Simulation summary

Q: What does r2SCAN shifted to the HSE06 gap give for monoclinic V2PuRbO8 (space group #12)?
A: The static refractive index n(0) is 1.94, the electronic contribution to the dielectric constant is 3.75, the refractive index n (λ = 589 nm) is 2.02, the double refraction at long wavelengths is 0.037, the Δn at 589 nm is 0.019 and the direct-transition absorption onset at α = 1 × 10⁴ cm⁻¹ is 2.83 eV.

Task: estimate the r2SCAN shifted to the HSE06 gap + SOC result for triclinic BaBi6O20P4 (space group #2).
Answer: static refractive index n(0) 2.05, electronic contribution to the dielectric constant 4.20, refractive index n (λ = 589 nm) 2.11, double refraction at long wavelengths 0.058, Δn at 589 nm 0.066 and Abbe's number 25

Q: What does r2SCAN+rVV10 shifted to the HSE06 gap give for KRhBr4 (space group C2/c)?
A: The static refractive index n(0) is 2.07, the electronic contribution to the dielectric constant is 4.28, the refractive index n (λ = 589 nm) is 2.21, the double refraction at long wavelengths is 0.109, the Δn at 589 nm is 0.158 and the Abbe's number is 8.5.

Q: What does r2SCAN shifted to the HSE06 gap give for orthorhombic AlSrRbF6 (space group #74)?
A: The static refractive index n(0) is 1.40, the electronic contribution to the dielectric constant is 1.97, the refractive index n (λ = 589 nm) is 1.41, the double refraction at long wavelengths is 0.004, the Δn at 589 nm is 0.004 and the Abbe's number is 120.

Q: What does r2SCAN+rVV10 shifted to the HSE06 gap give for Sr5CaBr12 (space group C2/m)?
A: The static refractive index n(0) is 1.74, the electronic contribution to the dielectric constant is 3.03, the refractive index n (λ = 589 nm) is 1.77, the double refraction at long wavelengths is 0.035, the Δn at 589 nm is 0.037 and the Abbe's number is 35.

Q: What does r2SCAN+rVV10 shifted to the HSE06 gap give for monoclinic Pb3B2O6 (space group #12)?
A: The static refractive index n(0) is 2.11, the electronic contribution to the dielectric constant is 4.43, the refractive index n (λ = 589 nm) is 2.18, the double refraction at long wavelengths is 0.148, the Δn at 589 nm is 0.173 and the Abbe's number is 21.

Q: What does r2SCAN shifted to the HSE06 gap give for cubic InNaRb2H6 (space group #225)?
A: The static refractive index n(0) is 1.83, the electronic contribution to the dielectric constant is 3.34, the refractive index n (λ = 589 nm) is 1.89, the direct-transition absorption onset at α = 1 × 10⁴ cm⁻¹ is 4.46 eV, the theoretical blueshift of the absorption onset from the bandgap is 2.27 eV and the direct-transition absorption onset at α = 10 × 10⁴ cm⁻¹ is 5.19 eV.

Task: estimate the r2SCAN shifted to the HSE06 gap + SOC result for orthorhombic URb2OS3 (space group #71).
Answer: static refractive index n(0) 2.39, electronic contribution to the dielectric constant 5.69, refractive index n (λ = 589 nm) 2.57, double refraction at long wavelengths 0.476, Δn at 589 nm 0.722 and direct-transition absorption onset at α = 1 × 10⁴ cm⁻¹ 1.43 eV

Q: What does r2SCAN shifted to the HSE06 gap give for monoclinic NbScCa2O6 (space group #14)?
A: The static refractive index n(0) is 2.06, the electronic contribution to the dielectric constant is 4.26, the refractive index n (λ = 589 nm) is 2.11, the double refraction at long wavelengths is 0.015, the Δn at 589 nm is 0.016 and the Abbe's number is 29.

Task: estimate the r2SCAN shifted to the HSE06 gap result for tetragonal MoZn2MgN4 (space group #121).
Answer: static refractive index n(0) 2.51, electronic contribution to the dielectric constant 6.32, refractive index n (λ = 589 nm) 2.66, double refraction at long wavelengths 0.115, Δn at 589 nm 0.142 and Abbe's number 13

Task: estimate the r2SCAN shifted to the HSE06 gap result for alpha-Y2NCl3.
Answer: static refractive index n(0) 2.00, electronic contribution to the dielectric constant 3.99, refractive index n (λ = 589 nm) 2.05, double refraction at long wavelengths 0.048, Δn at 589 nm 0.055 and Abbe's number 29

Task: estimate the r2SCAN shifted to the HSE06 gap + SOC result for Cs2PbGeO4 (space group Pmmn).
Answer: static refractive index n(0) 1.90, electronic contribution to the dielectric constant 3.60, refractive index n (λ = 589 nm) 1.95, double refraction at long wavelengths 0.056, Δn at 589 nm 0.070 and Abbe's number 21

Q: What does r2SCAN shifted to the HSE06 gap give for triclinic AmPbBa2O6 (space group #2)?
A: The static refractive index n(0) is 2.39, the electronic contribution to the dielectric constant is 5.73, the refractive index n (λ = 589 nm) is 3.12, the double refraction at long wavelengths is 0.509, the Δn at 589 nm is 1.826 and the direct-transition absorption onset at α = 1 × 10⁴ cm⁻¹ is 2.23 eV.

Task: estimate the r2SCAN+U shifted to the HSE06 gap result for monoclinic CuFeCm2O6 (space group #14).
Answer: static refractive index n(0) 2.87, electronic contribution to the dielectric constant 8.21, refractive index n (λ = 589 nm) 3.49, double refraction at long wavelengths 0.057, Δn at 589 nm 0.578 and direct-transition absorption onset at α = 1 × 10⁴ cm⁻¹ 1.84 eV

Task: estimate the r2SCAN+U shifted to the HSE06 gap result for monoclinic NpMnSr2O6 (space group #14).
Answer: static refractive index n(0) 2.30, electronic contribution to the dielectric constant 5.27, refractive index n (λ = 589 nm) 2.58, double refraction at long wavelengths 0.010, Δn at 589 nm 0.024 and direct-transition absorption onset at α = 1 × 10⁴ cm⁻¹ 2.40 eV

Q: What does r2SCAN shifted to the HSE06 gap give for orthorhombic AuLaOS (space group #67)?
A: The static refractive index n(0) is 2.72, the electronic contribution to the dielectric constant is 7.41, the refractive index n (λ = 589 nm) is 2.97, the double refraction at long wavelengths is 0.274, the Δn at 589 nm is 0.374 and the direct-transition absorption onset at α = 1 × 10⁴ cm⁻¹ is 1.73 eV.

Q: What does r2SCAN+U+rVV10 shifted to the HSE06 gap give for monoclinic WBr2Cl2 (space group #12)?
A: The static refractive index n(0) is 2.26, the electronic contribution to the dielectric constant is 5.13, the refractive index n (λ = 589 nm) is 2.56, the double refraction at long wavelengths is 0.235, the Δn at 589 nm is 0.577 and the direct-transition absorption onset at α = 1 × 10⁴ cm⁻¹ is 1.43 eV.

Q: What does r2SCAN shifted to the HSE06 gap + SOC give for LaBiAl2O6 (space group Imm2)?
A: The static refractive index n(0) is 2.19, the electronic contribution to the dielectric constant is 4.80, the refractive index n (λ = 589 nm) is 2.26, the double refraction at long wavelengths is 0.042, the Δn at 589 nm is 0.049 and the Abbe's number is 26.

Q: What does r2SCAN+U shifted to the HSE06 gap give for orthorhombic CrPbLiO4 (space group #74)?
A: The static refractive index n(0) is 2.16, the electronic contribution to the dielectric constant is 4.68, the refractive index n (λ = 589 nm) is 2.29, the double refraction at long wavelengths is 0.095, the Δn at 589 nm is 0.136 and the direct-transition absorption onset at α = 1 × 10⁴ cm⁻¹ is 2.69 eV.

Task: estimate the r2SCAN+rVV10 shifted to the HSE06 gap result for tetragonal CuCs2Br7 (space group #139).
Answer: static refractive index n(0) 2.75, electronic contribution to the dielectric constant 7.57, double refraction at long wavelengths 0.371, Δn at 589 nm 2.018 and direct-transition absorption onset at α = 1 × 10⁴ cm⁻¹ 1.17 eV

Task: estimate the r2SCAN+U shifted to the HSE06 gap result for CoFeF4 (space group P21/c).
Answer: static refractive index n(0) 1.54, electronic contribution to the dielectric constant 2.39, refractive index n (λ = 589 nm) 1.56, double refraction at long wavelengths 0.011, Δn at 589 nm 0.011 and Abbe's number 62

Q: What does r2SCAN shifted to the HSE06 gap give for trigonal IrScLaO6 (space group #163)?
A: The static refractive index n(0) is 2.40, the electronic contribution to the dielectric constant is 5.75, the refractive index n (λ = 589 nm) is 2.89, the double refraction at long wavelengths is 0.107, the Δn at 589 nm is 0.283 and the direct-transition absorption onset at α = 1 × 10⁴ cm⁻¹ is 2.20 eV.

Q: What does r2SCAN shifted to the HSE06 gap give for SiO2 (space group Cmce)?
A: The static refractive index n(0) is 1.40, the electronic contribution to the dielectric constant is 1.96, the refractive index n (λ = 589 nm) is 1.41, the double refraction at long wavelengths is 0.003, the Δn at 589 nm is 0.003 and the Abbe's number is 88.
When SiO2 (amorphous) is measured, the electronic permittivity is 2.13 (293 K, square of refractive index). When SiO2 (amorphous, fused quartz) is measured, the refractive index is 1.46 (visible). When SiO2 (phase not stated) is measured, the size of the birefringence is 0.009.

Task: estimate the r2SCAN shifted to the HSE06 gap result for rhombohedral potassium bromate (space group #160).
Answer: static refractive index n(0) 1.74, electronic contribution to the dielectric constant 3.03, refractive index n (λ = 589 nm) 1.77, double refraction at long wavelengths 0.214, Δn at 589 nm 0.231 and Abbe's number 34
Measurements on KBrO3 (R3m) find a refractive index of 1.678 (trigonal, at 589 nm, in the basal plane).